Calculations on monoclinic K3Sr2NpO6 (space group C2/m, no. 12) with r²SCAN+U yield an other spins edge below the valence band top of 1.59 eV and an other spins edge above the conduction band bottom of 0.58 eV.